First-principles data

Within DFT (r2SCAN), CoPd2Pt5 (I4/mmm) is found to have a 3d orbital population per Co atom (occupied states) of 7.5, a centroid of the occupied Co 3d PDOS (E_F = 0) of -2.85 eV, a 4d orbital population per Pd atom (occupied states) of 9.3, a centroid of the occupied Pd 4d PDOS (E_F = 0) of -2.73 eV, a 5d orbital population per Pt atom (occupied states) of 8.9 and a centroid of the occupied Pt 5d PDOS (E_F = 0) of -3.47 eV.

Sc3NiRh (P2_1/m) was studied in DFT (r2SCAN), where its 3d orbital population per Sc atom (occupied states) equals 1.8, its centroid of the occupied Sc 3d PDOS (E_F = 0) equals -2.01 eV, its 3d orbital population per Ni atom (occupied states) equals 8.9, its centroid of the occupied Ni 3d PDOS (E_F = 0) equals -2.28 eV, its 4d orbital population per Rh atom (occupied states) equals 8.5 and its centroid of the occupied Rh 4d PDOS (E_F = 0) equals -2.85 eV.

Within DFT (r2SCAN), ScFe6Ge6 (Cmcm) is found to have a 4p orbital population per Ge atom (occupied states) of 3.0 and a centroid of the occupied Ge 4p PDOS (E_F = 0) of -4.21 eV.

Y3Au2Al3 (P-62m) was studied in DFT (r2SCAN), where its 4d orbital population per Y atom (occupied states) equals 2.1, its centroid of the occupied Y 4d PDOS (E_F = 0) equals -2.42 eV, its 5d orbital population per Au atom (occupied states) equals 9.5, its centroid of the occupied Au 5d PDOS (E_F = 0) equals -5.44 eV, its 3p orbital population per Al atom (occupied states) equals 2.3 and its centroid of the occupied Al 3p PDOS (E_F = 0) equals -2.36 eV.

C12H20Cl8N2Ni3O2 (P-1) was studied in r2SCAN+rVV10, where its 2p orbital population per C atom (occupied states) equals 2.9, its VBM-referenced center of mass of the occupied C 2p partial DOS equals -5.19 eV, its 2p orbital population per O atom (occupied states) equals 5.0, its VBM-referenced center of mass of the occupied O 2p partial DOS equals -5.42 eV, its 3p orbital population per Cl atom (occupied states) equals 5.6 and its VBM-referenced center of mass of the occupied Cl 3p partial DOS equals -2.12 eV.

BaSrAg (Pbca) was studied in DFT (r2SCAN), where its 5p orbital population per Ba atom (occupied states) equals 6.0, its centroid of the occupied Ba 5p PDOS (E_F = 0) equals -14.65 eV, its 4d orbital population per Ag atom (occupied states) equals 9.9 and its centroid of the occupied Ag 4d PDOS (E_F = 0) equals -5.01 eV.

Rb2VSeS2 (C2/m) was studied in r2SCAN+rVV10, where its 3p orbital population per S atom (occupied states) equals 4.8 and its VBM-referenced center of mass of the occupied S 3p partial DOS equals -2.95 eV.

YInWO6 (P4_2nm) was studied in DFT (r2SCAN), where its 5d orbital population per W atom (occupied states) equals 3.0, its VBM-referenced center of mass of the occupied W 5d partial DOS equals -4.37 eV, its 2p orbital population per O atom (occupied states) equals 4.9 and its VBM-referenced center of mass of the occupied O 2p partial DOS equals -2.38 eV.

Mg7Sn5 (C2/m) was studied in DFT (r2SCAN), where its 5s orbital population per Sn atom (occupied states) equals 1.7, its centroid of the occupied Sn 5s PDOS (E_F = 0) equals -7.42 eV, its 5p orbital population per Sn atom (occupied states) equals 3.9 and its centroid of the occupied Sn 5p PDOS (E_F = 0) equals -2.38 eV.

BaCd2Sb2 (P-3m1) was studied in r2SCAN+rVV10, where its 5p orbital population per Ba atom (occupied states) equals 6.0, its VBM-referenced center of mass of the occupied Ba 5p partial DOS equals -13.81 eV, its 4d orbital population per Cd atom (occupied states) equals 10, its VBM-referenced center of mass of the occupied Cd 4d partial DOS equals -9.05 eV, its 5s orbital population per Sb atom (occupied states) equals 1.8 and its VBM-referenced center of mass of the occupied Sb 5s partial DOS equals -9.18 eV.

Within DFT (r2SCAN), tetragonal tin(II) fluoride is found to have a 5s orbital population per Sn atom (occupied states) of 1.7, a VBM-referenced center of mass of the occupied Sn 5s partial DOS of -3.29 eV, a 5p orbital population per Sn atom (occupied states) of 0.9, a VBM-referenced center of mass of the occupied Sn 5p partial DOS of -3.42 eV, a 2p orbital population per F atom (occupied states) of 5.6 and a VBM-referenced center of mass of the occupied F 2p partial DOS of -4.21 eV.

Within r2SCAN+rVV10, C16H11Cl4CsO6 (P-1) is found to have a 5p orbital population per Cs atom (occupied states) of 6.0, a VBM-referenced center of mass of the occupied Cs 5p partial DOS of -6.16 eV, a 1s orbital population per H atom (occupied states) of 0.6, a VBM-referenced center of mass of the occupied H 1s partial DOS of -6.01 eV, a 2p orbital population per C atom (occupied states) of 2.5 and a VBM-referenced center of mass of the occupied C 2p partial DOS of -5.34 eV.

Within r2SCAN+rVV10, C13H14Cl2N4OZn (P2/c) is found to have a 3d orbital population per Zn atom (occupied states) of 10, a VBM-referenced center of mass of the occupied Zn 3d partial DOS of -4.72 eV, a 2p orbital population per C atom (occupied states) of 2.7, a VBM-referenced center of mass of the occupied C 2p partial DOS of -4.89 eV, a 2p orbital population per O atom (occupied states) of 4.8 and a VBM-referenced center of mass of the occupied O 2p partial DOS of -2.70 eV.

Within DFT (r2SCAN), Hf3Cu2In3 (P-62m) is found to have a 5d orbital population per Hf atom (occupied states) of 3.2, a centroid of the occupied Hf 5d PDOS (E_F = 0) of -2.08 eV, a 3d orbital population per Cu atom (occupied states) of 9.6, a centroid of the occupied Cu 3d PDOS (E_F = 0) of -3.58 eV, a 5s orbital population per In atom (occupied states) of 1.0 and a centroid of the occupied In 5s PDOS (E_F = 0) of -6.19 eV.

Pd8AuZn2 (C2/m) was studied in DFT (r2SCAN), where its 4d orbital population per Pd atom (occupied states) equals 9.4, its centroid of the occupied Pd 4d PDOS (E_F = 0) equals -2.41 eV, its 5d orbital population per Au atom (occupied states) equals 9.7, its centroid of the occupied Au 5d PDOS (E_F = 0) equals -4.05 eV, its 3d orbital population per Zn atom (occupied states) equals 10 and its centroid of the occupied Zn 3d PDOS (E_F = 0) equals -6.95 eV.

AgAlBrCl3 (P1) was studied in r2SCAN+rVV10, where its 4d orbital population per Ag atom (occupied states) equals 9.9, its VBM-referenced center of mass of the occupied Ag 4d partial DOS equals -1.46 eV, its 3p orbital population per Al atom (occupied states) equals 1.5, its 4p orbital population per Br atom (occupied states) equals 5.4, its VBM-referenced center of mass of the occupied Br 4p partial DOS equals -1.84 eV and its 3p orbital population per Cl atom (occupied states) equals 5.5.